GGA-PBE predicts that rock salt ZrN has a unit cell volume (8 atoms) of 97.09 Å³ and a volume per atom of 12.14 Å³.
r2SCANh gives orthorhombic ruthenium silicide (RuSi2) (Cmce) a conventional cell volume (Z = 16) of 661.9 Å³ and a volume per atom of 13.79 Å³.
GGA-PBEsol predicts that cubic ZrO2 (Fm-3m) has a cell volume V (12 atoms) of 129.9 Å³.
vdW-DF-cx predicts that rhombohedral Zn3S2Se (R3m) has a cell volume V (hexagonal axes, 18 atoms) of 369.4 Å³.
r²SCAN predicts that hexagonal gallium rhodium oxide (GaRhO3) (P63/mmc) has a unit-cell volume (10 atoms) of 103.9 Å³.
r²SCAN predicts that Y3RuAu2 (P4/mmm) has a unit cell volume (6 atoms) of 131.1 Å³.
r²SCAN predicts that orthorhombic Rb2PdCl3I (Amm2) has a volume of the unit cell of 492.0 Å³, a number of formula units Z of 2 and a volume per atom of 35.15 Å³.
r2SCANh predicts that monoclinic RhTa7Nb7ReO40 (Cm) has a volume of the unit cell (Z = 2) of 1981 Å³.
GGA-PBEsol predicts that K3Sb2 (C2/c) has a unit cell volume of 758.2 Å³ and a number of atoms in the cell of 20.
PET-OMat-S+D3(BJ) (machine-learned potential) gives CdI2-type SiS2 a unit-cell volume of 53.86 Å³, a number of atoms in the cell of 3 and a volume per atom of 17.95 Å³.
LDA predicts that tetragonal MgCdSi2P4 (I-4) has a unit cell volume of 325.7 Å³ and a number of formula units Z of 2.
r²SCAN predicts that tetragonal scandium titanium zinc nitride (Sc2TiZnN) (P4/mmm) has a unit cell volume of 78.45 Å³ and a number of atoms in the cell of 5.
r²SCAN predicts that tetragonal Sr2PdGa7 intermetallic (P-4m2) has a unit-cell volume (10 atoms) of 205.3 Å³.
SevenNet-l3i5 (machine-learned potential) predicts that orthorhombic magnesium molybdenum oxide (MgMoO4) (Cmcm) has a unit cell volume of 333.3 Å³ and a number of formula units Z of 4.
r2SCAN+D4 predicts that 2H-CdI2 (P-3m1) has a cell volume of 109.9 Å³ and a number of formula units Z of 1.
r²SCAN predicts that rhombohedral La2Co3Ga intermetallic (R-3m) has a volume of the unit cell (hexagonal axes, Z = 3) of 330.3 Å³.
r²SCAN predicts that orthorhombic Sr2Si5N8 (Pmn21) has a conventional cell volume (Z = 2) of 363.9 Å³.
LDA gives tetragonal Ti4NbOs2Cu intermetallic (P4/mmm) a conventional cell volume of 115.1 Å³ and a number of atoms in the cell of 8.
MACE-MPA-0 (machine-learned potential) gives monoclinic Sr2AgAl intermetallic (C2) (remark: doubtful: it relaxed to a cell whose proportions differ from the given one's by over 8%) a volume of the unit cell (8 atoms) of 263.8 Å³.
r²SCAN predicts that HfNbGe (Pnma) has a volume of the unit cell of 218.4 Å³ and a number of atoms in the cell of 12.
r²SCAN predicts that tetragonal barium gold oxide (BaAuO2) (P4/mmm) has a volume of the conventional unit cell (Z = 1) of 67.84 Å³.
r2SCAN+rVV10 gives orthorhombic Ti2Zn3Al3 intermetallic (Pmmm) a volume of the unit cell (8 atoms) of 118.3 Å³.
r²SCAN gives hexagonal ErMn2 intermetallic (P63/mmc) a volume of the conventional unit cell (12 atoms) of 233.4 Å³.
SevenNet-0 (machine-learned potential) gives cubic scandium zirconium oxide (Sc2Zr2O7) (Fd-3m) a volume of the conventional unit cell of 1098 Å³ and a number of atoms in the cell of 88.